| compound | symmetry | functional | remark | result |
|---|---|---|---|---|
| rhombohedral PdPt3Se8 | R-3m, No. 166 | HSE06+SOC | - | Sa (undoped, 300 K) -162 μV/K; Sa (undoped, 600 K) -105 μV/K; Sa (undoped, 900 K) -78 μV/K; undoped c-axis Seebeck coefficient at 300 K 1 μV/K; undoped c-axis Seebeck coefficient at 600 K -20 μV/K; undoped c-axis Seebeck coefficient at 900 K -29 μV/K |
| SbTe | P-3m1 | HSE06+SOC | - | intrinsic thermopower at 300 K 81 μV/K; intrinsic thermopower at 600 K 60 μV/K |
| Cu2ZnSnS4 | P-42m | HSE06+SOC | - | Sa (undoped, 600 K) -380 μV/K; Sa (undoped, 900 K) -250 μV/K; undoped c-axis Seebeck coefficient at 600 K -395 μV/K; undoped c-axis Seebeck coefficient at 900 K -263 μV/K |
| monoclinic Ag2CdSiTe3Se | Cm, No. 8 | r2SCAN+SOC | The undoped crystal's own electrons and holes change the coefficient by 10 μV/K or more up to 10¹⁸ per cm³ at 600 K and up to 10¹⁹ at 900 K, and the second set's often at heavier doping and lower temperature too. Those values hang on the gap, and on giving electrons and holes the same relaxation time. r2SCAN usually makes a gap too narrow. HSE06 gives these bands a gap of 1.01 eV | intrinsic thermopower at 300 K -584 μV/K; intrinsic thermopower at 600 K -323 μV/K; intrinsic thermopower at 900 K -228 μV/K |
| rhombohedral GeSbTe3 | R-3, No. 148 | HSE06+SOC | - | Sa (undoped, 300 K) -470 μV/K; Sa (undoped, 600 K) -217 μV/K; Sa (undoped, 900 K) -147 μV/K; undoped c-axis Seebeck coefficient at 600 K 102 μV/K; undoped c-axis Seebeck coefficient at 900 K 101 μV/K |
| SmIrSi3 | I4mm | r2SCAN+SOC | The undoped crystal's own electrons and holes change the coefficient by 10 μV/K or more up to 10²¹ per cm³ at 300 K, up to 10²¹ at 600 K and up to 10²¹ at 900 K, and the second set's often at heavier doping and lower temperature too. Those values hang on the overlap, and on giving electrons and holes the same relaxation time. In the DFT code and without spin-orbit coupling, HSE06 gives these bands no gap | Sa (undoped, 300 K) 1 μV/K; Sa (undoped, 600 K) 2 μV/K; Sa (undoped, 900 K) 2 μV/K; undoped c-axis Seebeck coefficient at 300 K 3 μV/K; undoped c-axis Seebeck coefficient at 600 K 8 μV/K; undoped c-axis Seebeck coefficient at 900 K 12 μV/K |
| tetragonal Sr6N2Te3 | I4/mmm, No. 139 | r2SCAN+SOC | The undoped crystal's own electrons and holes change the coefficient by 10 μV/K or more up to 10¹⁸ per cm³ at 900 K, and the second set's often at heavier doping and lower temperature too. Those values hang on the gap, and on giving electrons and holes the same relaxation time. r2SCAN usually makes a gap too narrow. HSE06 gives these bands a gap of 1.59 eV | Sa (undoped, 600 K) -333 μV/K; Sa (undoped, 900 K) -288 μV/K |
| 3R-MoTe2 | - | HSE06+SOC | - | Sa (undoped, 600 K) -138 μV/K; Sa (undoped, 900 K) -76 μV/K; undoped c-axis Seebeck coefficient at 600 K -841 μV/K; undoped c-axis Seebeck coefficient at 900 K -610 μV/K |